Calculations on NiTi4S8 [C2/m, monoclinic] with r2SCAN meta-GGA yield a volume of the conventional unit cell (Z = 2) of 458.9 Å³. With HSEsol, we obtain for Tl2ZnF4 [I4/mmm, tetragonal] a volume of the conventional unit cell of 230.9 Å³ and a number of formula units Z of 2. With MACE-MPA-0 (machine-learned potential), we obtain for BeTe [F-43m] a unit cell volume of 185.4 Å³, a number of formula units Z of 4 and a volume per atom of 23.18 Å³. Calculations on LiZr2S4 [C2/m, monoclinic] with PET-OMat-S (machine-learned potential) yield a cell volume (Z = 2) of 288.5 Å³. Calculations on BaHgGeS4 [Ama2, orthorhombic] with DFT (PBE) yield a unit cell volume (28 atoms) of 778.4 Å³ and a volume per atom of 27.80 Å³. Calculations on Zr2TcAl3 [P63/mmc] with r2SCAN meta-GGA yield a unit cell volume of 208.7 Å³ and a number of formula units Z of 2. With MACE-MPA-0+D3(BJ) (machine-learned potential), we obtain for beta-PbO [Pbcm] a unit cell volume of 155.1 Å³ and a number of atoms in the cell of 8. With rev-vdW-DF2, we obtain for BaSeS [P2_1/m, monoclinic] a volume of the unit cell of 178.7 Å³, a number of atoms in the cell of 6 and a volume per atom of 29.78 Å³. With PET-OMAD-S (machine-learned potential), we obtain for IrB [Cmcm, orthorhombic] a conventional cell volume (8 atoms) of 81.46 Å³ and a volume per atom of 10.18 Å³. With DFT (PBEsol), we obtain for Co5PtNi2 [I4/mmm, tetragonal] a unit cell volume of 177.9 Å³ and a number of atoms in the cell of 16. With r2SCAN meta-GGA, we obtain for Ca2Cd2SiGe [Imma] a unit cell volume of 562.9 Å³ and a number of atoms in the cell of 24. With DFT (PBEsol), we obtain for Pt5NiGe3 [Amm2, orthorhombic] a unit cell volume of 264.0 Å³ and a number of atoms in the cell of 18. With SevenNet-0 (machine-learned potential), we obtain for GdPtBi [P42/mmc] a unit cell volume of 160.2 Å³ and a number of formula units Z of 2. With DFT (PBEsol), we obtain for NbSiSb [P4/nmm, tetragonal] a volume of the unit cell of 107.3 Å³, a number of formula units Z of 2 and a volume per atom of 17.89 Å³. With DFT (PBEsol), we obtain for LaScO3 [R-3c] a volume of the unit cell (hexagonal axes) of 392.2 Å³ and a number of atoms in the cell of 30. Calculations on GeSb2Se4 [R3m, rhombohedral] with DFT-LDA yield a unit cell volume (hexagonal axes) of 524.6 Å³ and a number of formula units Z of 3. With r2SCAN+rVV10, we obtain for K2Te [Fm-3m, cubic] a unit-cell volume (Z = 4) of 535.4 Å³ and a volume per atom of 44.62 Å³. Calculations on gamma′-NbCo3 with PET-OMAD-S (machine-learned potential) yield a cell volume V of 46.22 Å³, a number of formula units Z of 1 and a volume per atom of 11.56 Å³. With HSEsol, we obtain for In8Se3S [Cm] a conventional cell volume (24 atoms) of 605.8 Å³. With r2SCAN+rVV10, we obtain for HfTi2Te6 [P-31m, trigonal] a cell volume (9 atoms) of 256.2 Å³ and a volume per atom of 28.47 Å³. With r2SCAN meta-GGA, we obtain for BaSO4 [I4_1/amd, tetragonal] a volume of the unit cell of 346.1 Å³, a number of atoms in the cell of 24 and a volume per atom of 14.42 Å³. Calculations on NaSc(SeO3)2 [Pnma] with BEEF-vdW yield a unit-cell volume (40 atoms) of 608.0 Å³ and a volume per atom of 15.20 Å³. With r2SCAN meta-GGA, we obtain for Dy4FeGa12 [Im-3m, cubic] a unit cell volume (34 atoms) of 619.8 Å³. Calculations on HfTiRhAg3 [P4mm, tetragonal] with DFT (PBEsol) yield a unit cell volume of 100.0 Å³ and a number of formula units Z of 1. Calculations on CaCu4As2 [R-3m] with r2SCAN meta-GGA yield a conventional cell volume (hexagonal axes) of 333.8 Å³, a number of atoms in the cell of 21 and a volume per atom of 15.90 Å³. With r2SCAN meta-GGA, we obtain for Eu2Sn3O8 [C2/m, monoclinic] a unit cell volume of 385.6 Å³ and a number of formula units Z of 2. With PBE+D3(BJ), we obtain for Hg2MgS2Se [I-4m2] a unit cell volume of 308.7 Å³ and a number of atoms in the cell of 12. With PET-OMat-S (machine-learned potential), we obtain for LiMgGaO3 [Imm2] a volume of the unit cell (Z = 2) of 110.6 Å³ and a volume per atom of 9.214 Å³. Calculations on Y2Hf5O13 [P1, triclinic] with DFT (PBE) yield a volume of the conventional unit cell of 243.2 Å³ and a number of atoms in the cell of 20. Calculations on CaTiO3 [P4mm, tetragonal] with r2SCAN+rVV10 (remark: doubtful: it relaxed to a cell whose proportions differ from the given one's by over 8%) yield a volume of the unit cell (Z = 1) of 57.83 Å³. Calculations on Ag2Ga2SeS3 [C2, monoclinic] with DFT (PBEsol) yield a conventional cell volume of 347.2 Å³ and a number of formula units Z of 2. Calculations on Zn3Si [Cmmm, orthorhombic] with r2SCAN+SOC yield a cell volume (Z = 2) of 116.7 Å³.